When NaSrAs (P-62m) is calculated with HSE06 with spin–orbit coupling, the S (undoped, τ ∝ 1/DOS, 900 K) is -863 μV/K. When WCoB (Pnma) is calculated with HSE06 with spin–orbit coupling, the S (undoped, τ ∝ 1/DOS, 300 K) is -8 μV/K, the S (undoped, τ ∝ 1/DOS, 600 K) is -18 μV/K and the S (undoped, τ ∝ 1/DOS, 900 K) is -22 μV/K. When Y3In3TiS8 (R-3m) is calculated with r²SCAN with spin–orbit coupling (remark: The undoped crystal's own electrons and holes change the coefficient by 10 μV/K or more up to 10¹⁹ per cm³ at 300 K, up to 10¹⁹ at 600 K and up to 10²⁰ at 900 K, and the second set's often at heavier doping and lower temperature too. Those values hang on the gap, and on giving electrons and holes the same relaxation time. r2SCAN usually makes a gap too narrow. HSE06 gives these bands a gap of 0.30 eV), the S (undoped, τ ∝ 1/DOS, 300 K) is 111 μV/K, the S (undoped, τ ∝ 1/DOS, 600 K) is 107 μV/K and the S (undoped, τ ∝ 1/DOS, 900 K) is 99 μV/K. When rhombohedral strontium calcium antimonide (SrCa<sub>8</sub>Sb<sub>6</sub>) (R-3, No. 148) is calculated with r²SCAN with spin–orbit coupling, the S (undoped, τ ∝ 1/DOS, 900 K) is 550 μV/K. When trigonal GaGeAsSe (P3m1, No. 156) is calculated with r²SCAN with spin–orbit coupling (remark: The undoped crystal's own electrons and holes change the coefficient by 10 μV/K or more up to 10¹⁸ per cm³ at 900 K, and the second set's often at heavier doping and lower temperature too. Those values hang on the gap, and on giving electrons and holes the same relaxation time. r2SCAN usually makes a gap too narrow. HSE06 gives these bands a gap of 1.10 eV), the S (undoped, τ ∝ 1/DOS, 600 K) is 287 μV/K and the S (undoped, τ ∝ 1/DOS, 900 K) is 243 μV/K. When SrNbO2N (Ima2) is calculated with r²SCAN with spin–orbit coupling (remark: The undoped crystal's own electrons and holes change the coefficient by 10 μV/K or more up to 10¹⁹ per cm³ at 900 K, and the second set's often at heavier doping and lower temperature too. Those values hang on the gap, and on giving electrons and holes the same relaxation time. r2SCAN usually makes a gap too narrow. HSE06 gives these bands a gap of 1.37 eV), the S (undoped, τ ∝ 1/DOS, 600 K) is -549 μV/K and the S (undoped, τ ∝ 1/DOS, 900 K) is -359 μV/K. We ran r²SCAN with spin–orbit coupling on monoclinic GaAgTeSe (Cc, No. 9) (remark: The undoped crystal's own electrons and holes change the coefficient by 10 μV/K or more up to 10¹⁸ per cm³ at 900 K, and the second set's often at heavier doping and lower temperature too. Those values hang on the gap, and on giving electrons and holes the same relaxation time. r2SCAN usually makes a gap too narrow. HSE06 gives these bands a gap of 1.20 eV) and found that its S (undoped, τ ∝ 1/DOS, 600 K) is -607 μV/K and its S (undoped, τ ∝ 1/DOS, 900 K) is -402 μV/K. We ran HSE06 with spin–orbit coupling on cubic strontium platinum silicide (SrPtSi) (P2<sub>1</sub>3, No. 198) and found that its S (undoped, τ ∝ 1/DOS, 300 K) is -2 μV/K, its S (undoped, τ ∝ 1/DOS, 600 K) is -1 μV/K and its S (undoped, τ ∝ 1/DOS, 900 K) is 0 μV/K. When orthorhombic tin oxide (SnO) (Cmce, No. 64) is calculated with r²SCAN with spin–orbit coupling, the S (undoped, τ ∝ 1/DOS, 900 K) is -800 μV/K. We ran r²SCAN with spin–orbit coupling on DyAs (Fm-3m) (remark: The undoped crystal's own electrons and holes change the coefficient by 10 μV/K or more up to 10²⁰ per cm³ at 300 K, up to 10²¹ at 600 K and up to 10²¹ at 900 K, and the second set's often at heavier doping and lower temperature too. Those values, of which some even have their sign reversed, hang on the overlap, and on giving electrons and holes the same relaxation time. r2SCAN can close a real gap. In the DFT code and without spin-orbit coupling, HSE06 gives these bands no gap) and found that its S (undoped, τ ∝ 1/DOS, 300 K) is -6 μV/K, its S (undoped, τ ∝ 1/DOS, 600 K) is -11 μV/K and its S (undoped, τ ∝ 1/DOS, 900 K) is -14 μV/K. We ran HSE06 with spin–orbit coupling on BiCdSe2I (C2/m) and found that its S (undoped, τ ∝ 1/DOS, 900 K) is -725 μV/K. When monoclinic thorium selenide (ThSe<sub>3</sub>) (P2<sub>1</sub>/m, No. 11) is calculated with r²SCAN with spin–orbit coupling (remark: The undoped crystal's own electrons and holes change the coefficient by 10 μV/K or more up to 10¹⁸ per cm³ at 900 K, and the second set's often at heavier doping and lower temperature too. Those values hang on the gap, and on giving electrons and holes the same relaxation time. r2SCAN usually makes a gap too narrow. HSE06 gives these bands a gap of 2.04 eV), the S (undoped, τ ∝ 1/DOS, 900 K) is -837 μV/K. When BaAuSe3 (P21/m) is calculated with r²SCAN with spin–orbit coupling (remark: The undoped crystal's own electrons and holes change the coefficient by 10 μV/K or more up to 10²¹ per cm³ at 300 K, up to 10²¹ at 600 K and up to 10²¹ at 900 K, and the second set's often at heavier doping and lower temperature too. Those values, of which some even have their sign reversed, hang on the overlap, and on giving electrons and holes the same relaxation time. r2SCAN can close a real gap. HSE06 gives these bands no gap), the S (undoped, τ ∝ 1/DOS, 300 K) is 1 μV/K, the S (undoped, τ ∝ 1/DOS, 600 K) is 2 μV/K and the S (undoped, τ ∝ 1/DOS, 900 K) is 1 μV/K. When Zr3Pd4As4 (Pm) is calculated with r²SCAN with spin–orbit coupling (remark: The undoped crystal's own electrons and holes change the coefficient by 10 μV/K or more up to 10²⁰ per cm³ at 300 K, up to 10²¹ at 600 K and up to 10²¹ at 900 K, and the second set's often at heavier doping and lower temperature too. Those values, of which some even have their sign reversed, hang on the overlap, and on giving electrons and holes the same relaxation time. r2SCAN can close a real gap. HSE06 gives these bands no gap), the S (undoped, τ ∝ 1/DOS, 300 K) is 2 μV/K, the S (undoped, τ ∝ 1/DOS, 600 K) is 8 μV/K and the S (undoped, τ ∝ 1/DOS, 900 K) is 16 μV/K. When hexagonal zirconium beryllium silicide (ZrBeSi) (P6<sub>3</sub>/mmc, No. 194) is calculated with HSE06 with spin–orbit coupling, the S (undoped, τ ∝ 1/DOS, 300 K) is -12 μV/K, the S (undoped, τ ∝ 1/DOS, 600 K) is -25 μV/K and the S (undoped, τ ∝ 1/DOS, 900 K) is -27 μV/K. We ran r²SCAN with spin–orbit coupling on CoSb2-type RhP<sub>2</sub> (remark: The undoped crystal's own electrons and holes change the coefficient by 10 μV/K or more up to 10¹⁹ per cm³ at 600 K and up to 10¹⁹ at 900 K, and the second set's often at heavier doping and lower temperature too. Those values hang on the gap, and on giving electrons and holes the same relaxation time. r2SCAN usually makes a gap too narrow. HSE06 gives these bands a gap of 0.81 eV) and found that its S (undoped, τ ∝ 1/DOS, 300 K) is 658 μV/K, its S (undoped, τ ∝ 1/DOS, 600 K) is 385 μV/K and its S (undoped, τ ∝ 1/DOS, 900 K) is 286 μV/K.